Simulation summary

Compound, Space group, System, Theory, Remark, Result
Sc5Co2Ag, I4/mcm, -, r²SCAN, -, Fermi-level DOS projected onto Sc 3d orbitals (per eV per Sc atom) 0.89; Fermi-level DOS projected onto Co 3d orbitals (per eV per Co atom) 0.41; Fermi-level DOS projected onto Ag 4d orbitals (per eV per Ag atom) 0.046
MgHg2Zn2Se5, Imm2, -, LDA, -, volume 25.0 Å^3/atom
cubic ZrO2(111) on top of LiCl(100), -, -, r2SCAN+rVV10 with HSE06 band edges, -, VBO (film − the substrate) -0.03 eV; CBO (film − the substrate) -2.92 eV
CuPdSr, #187, -, r²SCAN, -, bulk modulus K 61 GPa
Cu2Mg5Ba, #71, -, r²SCAN, -, "ε″ (interband, 0.5 eV) 90; ε″ (interband, 0.75 eV) 57; ε″ (interband, 1 eV) 32; ε″ (interband, 1.25 eV) 22; ε″ (interband, 1.5 eV) 17; ε″ (interband, 2 eV) 11"
Te2Br, #8, -, r2SCAN+rVV10 shifted to the HSE06 gap, -, "n(589 nm) at 50° from c 3.38; n (E ∥ b, λ = 589 nm) 4.80; refractive index for 589 nm light polarised at an angle of 15° to the a-axis 5.06"
a-Si0.62Al0.38OxNy (N/(N+O) = 0.5), -, -, r2SCAN+rVV10, a learned potential made the glass, mass density (ρ) 2.93 g cm⁻³
V3Ge, P4/mmm, -, r2SCAN with spin–orbit coupling, -, magnetocrystalline anisotropy energy 0.0072 meV per magnetic atom
InGa2Al3Sb6, P3m1, -, HSEsol, -, volume 29.4 Å^3/atom
GaTl2F5, #63, -, r2SCAN shifted to the HSE06 gap, -, n(0) 1.68; high-frequency relative permittivity 2.83; refractive index at 589 nm 1.71; long-wavelength birefringence 0.024; optical birefringence at 589 nm 0.027; Abbe number (ν_d) 33
Ge7Si9, #6, "In substituting for Ge, site 1a at 0.63 0 0.63", r2SCAN with HSE06 band edges, -, charge-state transition level (0/-) referenced to the VBM 0.02 eV; charge-state transition level (0/-) under the CBM 0.97 eV
C10Cl8, P21/c, "F on Cl's site, site 4e at 0.25 0.57 0.26, in equilibrium with the phases into which the crystal would decompose", r2SCAN+rVV10 with HSE06 band edges, -, E_form (E_F at midgap) 0.40 eV
(1 1 0)-oriented SnLa3 surface, #221, "top layer half a layer of La, then LaSn", r²SCAN, -, vertical relaxation of surface lanthanum (negative towards the centre of the slab) -0.17 angstrom
ZnGeAs2, R3m, -, r²SCAN, -, C11 115 GPa; C12 57.3 GPa; C13 29.6 GPa; C33 126 GPa; C44 32.6 GPa; C14 -8.0 GPa
SnNiTe, #31, -, r²SCAN, -, C44 67.4 GPa; C55 57.6 GPa; C66 38.1 GPa
pyrargyrite (Ag3SbS3), #161, conduction electrons, HSE06 with spin–orbit coupling, -, maximum S²σ/τ at 300 K 9.8 ×10¹⁰ W/(m K² s); maximum S²σ/τ at 600 K 27 ×10¹⁰ W/(m K² s); maximum S²σ/τ at 900 K 42 ×10¹⁰ W/(m K² s)
K2Te5, C2/m, -, PET-MAD-S 1.6 (machine-learned potential), -, bulk modulus K 17 GPa
PtAsTe, #31, -, r²SCAN, -, volume 22.4 Å^3/atom
Ba2Pt4Ge3Bi, #115, -, r²SCAN, -, 400–700 nm absorption cross section per volume of a sphere in water in the small-particle limit 24 μm²/μm³; 700–1350 nm absorption cross section per volume of a sphere in water in the small-particle limit 5.5 μm²/μm³
Mo3Sc2Si4, #14, -, r²SCAN, -, 3d orbital population per Sc atom (occupied states) 2.0; barycentre of the filled part of the Sc 3d band referenced to the Fermi energy -2.48 eV; 4d orbital population per Mo atom (occupied states) 5.5; barycentre of the filled part of the Mo 4d band referenced to the Fermi energy -2.81 eV; 3p orbital population per Si atom (occupied states) 2.9; barycentre of the filled part of the Si 3p band referenced to the Fermi energy -3.82 eV
Zr2UK2Te6, #12, -, r2SCAN+rVV10, -, magnetization M 0.00 μB per atom
TiSrO3, #167, Co substituting for Ti, HSE06, "By its imaginary polar vibration the perfect crystal would distort at 0 K, and these numbers are for the undistorted form", charge-state transition level (3+/2+) referenced to the VBM 0.23 eV; charge-state transition level (3+/2+) under the CBM 3.17 eV; charge-state transition level (2+/+) referenced to the VBM 0.24 eV; charge-state transition level (2+/+) under the CBM 3.16 eV; charge-state transition level (+/0) referenced to the VBM 0.40 eV; charge-state transition level (+/0) under the CBM 3.00 eV
tetragonal BiOCl, #129, -, HSE06+D3, -, magnetization M 0.00 μB per atom
NiCsAsO4, #148, -, r2SCAN+U, -, volume 16.5 Å^3/atom